1. 3C-SiC (#216), shear strain of +5.4% between the [001] and [110] directions: DFT (PBEsol) directionally averaged hole effective mass (harmonic mean) 0.519 m0, strain energy 22.96 meV per atom, shearing stress 13.15 GPa [expt.: unstrained SiC (3C, F-43m): hole mass = 0.45 m_e]